Computed values

- Sn2B2O5 (P1): r2SCAN meta-GGA E_hull 31 meV atom⁻¹, E_coh 5.71 eV atom⁻¹, mass density 4.81 g/cm^3, ΔE_f with SOC -2.023 eV atom⁻¹
- NaLiVBr6 (C2): r2SCAN+U+rVV10 E_hull 59 meV atom⁻¹, mass density 3.91 g/cm^3
- Br₂CdCl₂Tl₂ (#40): r2SCAN+rVV10 E_hull 49 meV atom⁻¹, E_coh 2.79 eV atom⁻¹, mass density 5.74 g/cm^3, ΔE_f with SOC -1.076 eV atom⁻¹
- Br₈CdTl₂ (#12): r2SCAN+rVV10 E_hull 49 meV atom⁻¹, E_coh 2.28 eV atom⁻¹, mass density 5.27 g/cm^3, ΔE_f with SOC -0.648 eV atom⁻¹